## InSnO3 [P-31m]
a model fitted to full electron-phonon transport (PBEsol, on bands fitted to HSE06's) results
optimal orientation-averaged n-type S²σ from a model fitted to full e-ph matrix elements: 3.2 μW/(cm K²)